Computed values

ordered Ga0.2Al0.8As in No. 36, temperature: 300, mass of: Ga, mass: 27.0
functional: Boltzmann equation in r2SCAN+rVV10, with Ga's mass set to 27
κ_l,avg (300 K, BTE, r2SCAN, mass of one element modified): 63.21 W/m·K
phonon thermal conductivity κ_ph in the highest-κ direction at 300 K, from the Boltzmann equation with r2SCAN and a modified mass for one element: 67.65 W/m·K
lattice thermal conductivity along the least conductive direction at 300 K (BTE, r2SCAN, one element's atomic mass modified): 55.07 W/m·K
κ_L,max/κ_L,min at 300 K (r²SCAN, BTE, mass of one element modified): 1.23
orientationally averaged lattice thermal conductivity κ_l at 300 K with monoisotopic elements and mass substitution on one species (Peierls–Boltzmann equation, r2SCAN): 63.35 W/m·K
average phonon linewidth-to-frequency ratio at 300 K from the r2SCAN Boltzmann transport equation with the mass of one element modified: 0.28 %

ordered Mg0.25Cd0.75Se in No. 215, temperature: 300, grain: 20, mass of: Mg, mass: 112.4
functional: Boltzmann equation in r2SCAN+rVV10, with Mg's mass set to 112.4
κ_l,avg (300 K, BTE, r2SCAN, mass of one element modified): 6.28 W/m·K
phonon thermal conductivity κ_ph in the highest-κ direction at 300 K, from the Boltzmann equation with r2SCAN and a modified mass for one element: 6.28 W/m·K
lattice thermal conductivity along the least conductive direction at 300 K (BTE, r2SCAN, one element's atomic mass modified): 6.28 W/m·K
κ_L,max/κ_L,min at 300 K (r²SCAN, BTE, mass of one element modified): 1.00
orientationally averaged lattice thermal conductivity κ_l at 300 K with monoisotopic elements and mass substitution on one species (Peierls–Boltzmann equation, r2SCAN): 6.40 W/m·K
average phonon linewidth-to-frequency ratio at 300 K from the r2SCAN Boltzmann transport equation with the mass of one element modified: 2.34 %

Cu2GaBS4 in I-4, temperature: 300, mass of: B, mass: 3.0
functional: Boltzmann equation in r2SCAN, with B's mass set to 3
κ_l,avg (300 K, BTE, r2SCAN, mass of one element modified): 6.97 W/m·K
phonon thermal conductivity κ_ph in the highest-κ direction at 300 K, from the Boltzmann equation with r2SCAN and a modified mass for one element: 7.28 W/m·K
lattice thermal conductivity along the least conductive direction at 300 K (BTE, r2SCAN, one element's atomic mass modified): 6.81 W/m·K
κ_L,max/κ_L,min at 300 K (r²SCAN, BTE, mass of one element modified): 1.07
orientationally averaged lattice thermal conductivity κ_l at 300 K with monoisotopic elements and mass substitution on one species (Peierls–Boltzmann equation, r2SCAN): 7.06 W/m·K
average phonon linewidth-to-frequency ratio at 300 K from the r2SCAN Boltzmann transport equation with the mass of one element modified: 1.90 %

MoMg3N4 in No. 31, temperature: 300, mass of: Mo, mass: 24.3
functional: Boltzmann equation in r2SCAN, with Mo's mass set to 24.3
κ_l,avg (300 K, BTE, r2SCAN, mass of one element modified): 40.62 W/m·K
phonon thermal conductivity κ_ph in the highest-κ direction at 300 K, from the Boltzmann equation with r2SCAN and a modified mass for one element: 43.33 W/m·K
lattice thermal conductivity along the least conductive direction at 300 K (BTE, r2SCAN, one element's atomic mass modified): 37.27 W/m·K
κ_L,max/κ_L,min at 300 K (r²SCAN, BTE, mass of one element modified): 1.16
orientationally averaged lattice thermal conductivity κ_l at 300 K with monoisotopic elements and mass substitution on one species (Peierls–Boltzmann equation, r2SCAN): 43.01 W/m·K
average phonon linewidth-to-frequency ratio at 300 K from the r2SCAN Boltzmann transport equation with the mass of one element modified: 0.57 %

MgBeSe2 in I-42d, temperature: 300, grain: 20, mass of: Be, mass: 24.3
functional: Boltzmann equation in r2SCAN, with Be's mass set to 24.3
κ_l,avg (300 K, BTE, r2SCAN, mass of one element modified): 17.14 W/m·K
phonon thermal conductivity κ_ph in the highest-κ direction at 300 K, from the Boltzmann equation with r2SCAN and a modified mass for one element: 17.75 W/m·K
lattice thermal conductivity along the least conductive direction at 300 K (BTE, r2SCAN, one element's atomic mass modified): 15.93 W/m·K
κ_L,max/κ_L,min at 300 K (r²SCAN, BTE, mass of one element modified): 1.11
orientationally averaged lattice thermal conductivity κ_l at 300 K with monoisotopic elements and mass substitution on one species (Peierls–Boltzmann equation, r2SCAN): 18.46 W/m·K
average phonon linewidth-to-frequency ratio at 300 K from the r2SCAN Boltzmann transport equation with the mass of one element modified: 0.63 %

ordered chalcopyrite zinc tin diphosphide, temperature: 300, mass of: Zn, mass: 112.4
functional: Boltzmann equation in r2SCAN+rVV10, with Zn's mass set to 112.4
κ_l,avg (300 K, BTE, r2SCAN, mass of one element modified): 31.34 W/m·K
phonon thermal conductivity κ_ph in the highest-κ direction at 300 K, from the Boltzmann equation with r2SCAN and a modified mass for one element: 32.35 W/m·K
lattice thermal conductivity along the least conductive direction at 300 K (BTE, r2SCAN, one element's atomic mass modified): 30.83 W/m·K
κ_L,max/κ_L,min at 300 K (r²SCAN, BTE, mass of one element modified): 1.05
orientationally averaged lattice thermal conductivity κ_l at 300 K with monoisotopic elements and mass substitution on one species (Peierls–Boltzmann equation, r2SCAN): 34.95 W/m·K
average phonon linewidth-to-frequency ratio at 300 K from the r2SCAN Boltzmann transport equation with the mass of one element modified: 0.34 %